DFT results

crystal, symmetry, functional, spin polarisation at Fermi level [%]
AgMnTe2, P1, r²SCAN+rVV10, 3
Ba4As2I, R-3m, r²SCAN+rVV10, 1